First-principles data

We ran DFT-r2SCAN on Al8P6Te3 (P3m1, No. 156) and found that its magnetic moment is 0.00 μB per formula unit.
When YSnVS5 (Pm, No. 6) is calculated with r2SCAN+rVV10 (remark: the magnetic order is undecided), the magnetic moment is 1.80 μB per formula unit.